DFT results

1. PtWTi2 (Fm-3m, No. 225): r²SCAN+rVV10 unit cell volume 246.0 Å³, number of formula units Z 4